Computed values

At the r²SCAN+U level, tetragonal Pu3K4RbO12 (space group I4/m) shows a volume of the unit cell of 659.6 Å³ and a number of formula units Z of 2. At the DFT-r2SCAN level, Li$_{18}$ScHf$_{3}$Zr$_{5}$N$_{17}$ (space group P1) shows a volume of the unit cell of 453.2 Å³ and a number of formula units Z of 1.